Computed values

Formula	Symmetry	Method	Unit cell volume (12 atoms) [Å³]	Volume per atom [Å³]
AgTlTe	#62	PET-OMat-S (machine-learned potential)	347.6	28.96